{"formula": "Pb5InTe4 (lead indium telluride)", "sg": "I4/mmm, #139", "case": "start: r²SCAN", "xc": "G0W0@r²SCAN", "τe at 2 eV (G₀W₀) [fs]": 11.0, "electron λ_inel (2 eV, G₀W₀) [nm]": 11.5, "G0W0 hole lifetime at 2 eV [fs]": 11.9, "inelastic mean free path (IMFP) of 2 eV holes from G₀W₀ [nm]": 7.9, "electron λ_inel (5 eV, G₀W₀) [nm]": 2.1}